## SmCuIn2 (space group I4/mmm)
r²SCAN results
unit cell volume: 352.2 Å³
number of atoms in the cell: 16

## fcc aluminum
r²SCAN results
cell volume V (4 atoms): 63.48 Å³

## CsSbI6 (space group R-3m)
PET-OMat-S (machine-learned potential) results
unit cell volume (hexagonal axes): 1138 Å³
number of atoms in the cell: 24
volume per atom: 47.40 Å³

## Na2Cr2VTe6 (space group C2/m)
r²SCAN+rVV10 results
cell volume V (Z = 2): 601.0 Å³

## ordered Sn0.5Ge0.5O2 (space group Immm)
MACE-MPA-0 (machine-learned potential) results
volume of the conventional unit cell (48 atoms): 535.4 Å³
volume per atom: 11.15 Å³

## Ti2GeN (space group R-3m)
LAK results
unit cell volume (hexagonal axes): 159.9 Å³
number of formula units Z: 3
volume per atom: 13.32 Å³

## NaTi17Ta3C14O10 (space group P-3m1)
r²SCAN results
volume of the unit cell (Z = 1): 504.9 Å³
volume per atom: 11.22 Å³

## TaNbP2 (space group P3m1)
GGA-PBE results
unit cell volume: 78.22 Å³
number of formula units Z: 1
volume per atom: 19.56 Å³

## Hf3GaO (space group Cmcm)
HSE results
unit cell volume (Z = 4): 326.7 Å³
volume per atom: 16.33 Å³

## AgZnAl4 (space group C2/m)
r²SCAN results
conventional cell volume (12 atoms): 191.0 Å³
volume per atom: 15.92 Å³

## antiperovskite Ni3InC
SevenNet-l3i5 (machine-learned potential) results
unit cell volume: 57.86 Å³
number of formula units Z: 1

## Ta8Al (space group I4/mmm)
GGA-PBE results
unit cell volume (Z = 2): 325.1 Å³

## rubicline (RbAlSi3O8)
r²SCAN results
unit cell volume: 375.4 Å³
number of formula units Z: 2

## La2O2Cl5 (space group Cmmm)
MACE-MPA-0 (machine-learned potential) results
remark: doubtful: it relaxed to a cell whose proportions differ from the given one's by over 8%
unit cell volume (Z = 2): 778.6 Å³

## molybdenum phosphide (space group P-6m2)
rSCAN results
conventional cell volume: 28.81 Å³
number of formula units Z: 1
volume per atom: 14.41 Å³

## Ag2Au (space group P-3m1)
LDA results
volume of the conventional unit cell (3 atoms): 49.04 Å³